Computed values

## NdHI2 (R3m, No. 160)
rVV10 results
remark: not the ground state
E_form: -1.47 eV per atom

## beta-boron trioxide (Cmc2_1, No. 36)
r²SCAN results
E_form: -2.53 eV per atom
experimental value: B2O3 (phase not stated): formation enthalpy = -1272.8 kJ/mol (298 K, crystalline)